Calculations on conduction-band electrons in hexagonal Be5 Hf1 (P6/mmm, No. 191) with r²SCAN with spin–orbit coupling (remark: The undoped crystal's own electrons and holes change the coefficient by 10 μV/K or more up to 10²¹ per cm³ at 300 K, up to 10²¹ at 600 K and up to 10²¹ at 900 K, and the second set's often at heavier doping and lower temperature too. Those values, of which some even have their sign reversed, hang on the overlap, and on giving electrons and holes the same relaxation time. HSE06 gives these bands no gap) yield a Seebeck coefficient at 600 K and a carrier concentration of 1e+18 cm⁻³ of 16 μV K⁻¹, a Seebeck coefficient at 600 K and a carrier concentration of 1e+19 cm⁻³ of 16 μV K⁻¹, a Seebeck coefficient at 600 K and a carrier concentration of 1e+20 cm⁻³ of 16 μV K⁻¹ and a Seebeck coefficient at 600 K and a carrier concentration of 1e+21 cm⁻³ of 13 μV K⁻¹.

With r²SCAN with spin–orbit coupling, we obtain for conduction-band electrons in orthorhombic Cu1 P1 Pt1 S2 (Cmc21, No. 36) (remark: The undoped crystal's own electrons and holes change the coefficient by 10 μV/K or more up to 10¹⁹ per cm³ at 300 K, up to 10²⁰ at 600 K and up to 10²⁰ at 900 K, and the second set's often at heavier doping and lower temperature too. Those values hang on the gap, and on giving electrons and holes the same relaxation time. r2SCAN usually makes a gap too narrow. HSE06 gives these bands a gap of 0.71 eV) a Seebeck coefficient at 600 K and a carrier concentration of 1e+18 cm⁻³ of -33 μV K⁻¹, a Seebeck coefficient at 600 K and a carrier concentration of 1e+19 cm⁻³ of -106 μV K⁻¹, a Seebeck coefficient at 600 K and a carrier concentration of 1e+20 cm⁻³ of -256 μV K⁻¹ and a Seebeck coefficient at 600 K and a carrier concentration of 1e+21 cm⁻³ of -133 μV K⁻¹.

Calculations on electrons in AlAsO4 (I-4) with HSE06 with spin–orbit coupling yield a Seebeck coefficient at 600 K and a carrier concentration of 1e+18 cm⁻³ of -504 μV K⁻¹, a Seebeck coefficient at 600 K and a carrier concentration of 1e+19 cm⁻³ of -308 μV K⁻¹ and a Seebeck coefficient at 600 K and a carrier concentration of 1e+20 cm⁻³ of -132 μV K⁻¹.

Calculations on holes in tetragonal In2 P1 Sb1 (I-42d, No. 122) with HSE06 with spin–orbit coupling yield a Seebeck coefficient at 600 K and a carrier concentration of 1e+18 cm⁻³ of 530 μV K⁻¹, a Seebeck coefficient at 600 K and a carrier concentration of 1e+19 cm⁻³ of 338 μV K⁻¹, a Seebeck coefficient at 600 K and a carrier concentration of 1e+20 cm⁻³ of 171 μV K⁻¹ and a Seebeck coefficient at 600 K and a carrier concentration of 1e+21 cm⁻³ of 68 μV K⁻¹.